With PBEsol, we obtain for Mn7Ru (Im-3m) a volume of the conventional unit cell of 182.1 Å³ and a number of atoms in the cell of 16.

With SevenNet-0 (machine-learned potential), we obtain for Mn6SnGeC2 (#123) a unit cell volume (10 atoms) of 114.1 Å³.

With HSE06, we obtain for Ru4Cu5Al3 (#156) a unit-cell volume (12 atoms) of 154.9 Å³ and a volume per atom of 12.91 Å³.

With r2SCAN, we obtain for Y4N3 (#139) a cell volume V of 237.7 Å³ and a number of formula units Z of 2.

With r2SCAN, we obtain for Li3TlZn4F12 (#204) a conventional cell volume (40 atoms) of 448.0 Å³.

With PBEsol, we obtain for Sc4Cu4Al4InSn3 (Immm) a cell volume of 556.8 Å³ and a number of formula units Z of 2.

With r2SCAN, we obtain for TiGeTe (#129) a volume of the conventional unit cell of 130.4 Å³ and a number of formula units Z of 2.

With PBEsol, we obtain for InBi (#225) a volume of the unit cell (Z = 4) of 238.7 Å³.

With PET-MAD-S 1.6+D3(BJ) (machine-learned potential), we obtain for CdHgSSe (P3m1) a volume of the conventional unit cell (4 atoms) of 108.2 Å³.

With PBE, we obtain for K3RbF4 (#65) a unit cell volume of 332.9 Å³ and a number of formula units Z of 2.

Calculations on ZrSiO4 (#18) with MACE-MPA-0 (machine-learned potential) yield a unit cell volume of 123.1 Å³, a number of atoms in the cell of 12 and a volume per atom of 10.26 Å³.

With HSE06, we obtain for ZrO2 (P42/nmc) a unit cell volume of 67.02 Å³, a number of formula units Z of 2 and a volume per atom of 11.17 Å³.

With r²SCAN+rVV10, we obtain for trigonal FeGa2S4 a unit cell volume (Z = 1) of 139.7 Å³.

With r2SCAN, we obtain for Ca3Ag3Zn2 (#63) a volume of the unit cell of 744.0 Å³, a number of atoms in the cell of 32 and a volume per atom of 23.25 Å³.

With PET-OMAD-S (machine-learned potential), we obtain for CaSrF4 (#166) a unit cell volume (hexagonal axes) of 262.3 Å³ and a number of formula units Z of 3.

Calculations on CuPdPt2O7 (#2) with r²SCAN+U yield a unit-cell volume (22 atoms) of 237.4 Å³.

With r2SCAN, we obtain for SrTlBi2 (#123) a volume of the unit cell of 128.8 Å³ and a number of atoms in the cell of 4.

Calculations on CaScAl3O7 (#2) with HSEsol yield a unit cell volume of 316.1 Å³, a number of formula units Z of 2 and a volume per atom of 13.17 Å³.

Calculations on W2MoSi6 (#12) with PBEsol yield a volume of the conventional unit cell (Z = 2) of 239.9 Å³.

With r2SCAN, we obtain for RbKSmNbO5 (#129) a unit cell volume of 300.8 Å³ and a number of formula units Z of 2.

Calculations on Pb2ZrHfO6 (#160) with SevenNet-0 (machine-learned potential) yield a unit cell volume (hexagonal axes) of 448.7 Å³, a number of formula units Z of 3 and a volume per atom of 14.96 Å³.

With PBEsol, we obtain for MoFe2Pt (I-4m2) (remark: doubtful) a unit cell volume (8 atoms) of 103.0 Å³.

Calculations on CaZrRh4 (#216) with r2SCAN yield a volume of the unit cell of 403.4 Å³, a number of formula units Z of 4 and a volume per atom of 16.81 Å³.

With r2SCAN, we obtain for marcasite-type RuP2 (#58) a volume of the unit cell (Z = 2) of 87.33 Å³ and a volume per atom of 14.56 Å³.